Simulation summary

Crystal	Symmetry	Functional	Result
KTaF6	R-3, #148	r²SCAN0	conventional cell volume (hexagonal axes) 358.1 Å³; number of atoms in the cell 24; volume per atom 14.92 Å³
Ti3PtSi4	Pm	MACE-MPA-0 (machine-learned potential)	cell volume V (Z = 1) 117.0 Å³
Cu2InAlO4	P-3m1	WC	conventional cell volume 93.83 Å³; number of formula units Z 1; volume per atom 11.73 Å³
MgIrSn	P4/nmm, #129	MACE-MPA-0 (machine-learned potential)	volume of the unit cell (Z = 2) 118.5 Å³
Cd6TeSe5	P1	MACE-MPA-0 (machine-learned potential)	conventional cell volume 330.2 Å³; number of atoms in the cell 12; volume per atom 27.52 Å³
TiAgZnIn	P4mm, #99	DFT (r2SCAN)	conventional cell volume (Z = 1) 69.80 Å³
Ba5(PO4)3F	P6_3/m, #176	DFT (r2SCAN)	volume of the conventional unit cell 697.2 Å³; number of atoms in the cell 42
ordered PtSe1.5Te0.5	P-3m1, #164	PBE+D3(BJ)	cell volume V 249.1 Å³; number of atoms in the cell 12
In6P5As	C222, #21	PET-OMAD-S (machine-learned potential)	conventional cell volume (Z = 2) 620.6 Å³
LuGeTaO6	P312, #149	r²SCAN+rVV10	conventional cell volume 105.3 Å³; number of atoms in the cell 9
MgMnO2	C2/m, #12	r²SCAN+U	cell volume V (24 atoms) 244.1 Å³; volume per atom 10.17 Å³
V4Mo3Ir	P4/mmm, #123	DFT (LDA)	volume of the unit cell (8 atoms) 109.1 Å³